r²SCAN gives B1 Ir5 Ni1 Sc1 Sn1 (Imm2) a unit cell volume (Z = 2) of 254.2 Å³.
r2SCAN+rVV10 predicts that Al1 As2 Cs1 Zn1 (Cmme) has a unit cell volume of 562.4 Å³ and a number of atoms in the cell of 20.
r²SCAN gives Ag1 K1 O2 (P2/m) a unit cell volume of 62.67 Å³, a number of formula units Z of 1 and a volume per atom of 15.67 Å³.
PET-OMAD-S (machine-learned potential) gives B1 In1 N2 (P-4m2) a unit cell volume of 39.71 Å³ and a number of atoms in the cell of 4.
PBE+D3 gives α-Bi2O2(SeO3) a unit cell volume of 1033 Å³, a number of atoms in the cell of 64 and a volume per atom of 16.14 Å³.
SevenNet-0+D3(BJ) (machine-learned potential) predicts that Na2 O1 (P4_2/mnm) has a unit cell volume (6 atoms) of 96.91 Å³.
GGA-PBEsol gives brannerite CdV2O6 a unit cell volume of 211.0 Å³ and a number of atoms in the cell of 18.
r²SCAN gives Cr1 Cs1 F1 O3 (Cc) a unit cell volume (Z = 4) of 469.2 Å³.
GGA-PBE gives ScTaO4 (I-4m2) a unit cell volume of 159.7 Å³, a number of formula units Z of 2 and a volume per atom of 13.31 Å³.
LDA gives Ag3 Ba1 In1 (I4mm) a unit cell volume (10 atoms) of 242.9 Å³.
r²SCAN predicts that Co1 Mn2 Ni1 (P4/mmm) has a unit cell volume (Z = 1) of 47.98 Å³.
r2SCAN+rVV10 predicts that HfMo2O8 (P-31c) has a unit cell volume (66 atoms) of 1001 Å³.
GGA-PBEsol gives Cu1 Ga4 Ni5 (P4/mmm) a unit cell volume of 117.4 Å³ and a number of atoms in the cell of 10.
SevenNet-0 (machine-learned potential) gives Ag6 In2 Sb1 Sn1 (P-6m2) a unit cell volume of 227.2 Å³, a number of formula units Z of 1 and a volume per atom of 22.72 Å³.
PET-OMAD-S (machine-learned potential) predicts that zircon-type BTaO4 has a unit cell volume of 212.0 Å³, a number of formula units Z of 4 and a volume per atom of 8.834 Å³.
GGA-PBEsol gives Fe7 Pt9 (I4/mmm) (remark: not the ground state) a unit cell volume of 436.4 Å³ and a number of atoms in the cell of 32.